Simulation summary

trisulfur dibromide [P2/c, #13] by r2SCAN+rVV10 -> density 3.03 g/cm³, energy above competing phases 57 meV/atom, cohesive energy 2.42 eV/atom
CsNa2Bi3F12 [P3, #143] by DFT-PBE -> volume 15.9 Å³ per atom
Cu4V2O9 [P-1, #2] by DFT-r2SCAN -> formation energy -1.49 eV per atom
SrCoSi3 [I4mm, #107], compare: mixture by DFT (LDA) -> calculated band gap in LDA 0.00 eV
Sc2Pt [I4/mcm, #140] by DFT-PBE -> density 7.49 g/cm³, energy above competing phases 176 meV/atom, cohesive energy 5.39 eV/atom, states at Fermi level 1.29 per eV per atom
CsRbO [R-3m] by DFT-HSE06 -> formation energy -0.88 eV per atom
actinium trihydride [Fm-3m, #225] by DFT-r2SCAN -> volume 12.3 Å³ per atom
NaTiO(PO4) [Cc] by DFT-HSE06 -> calculated band gap 4.86 eV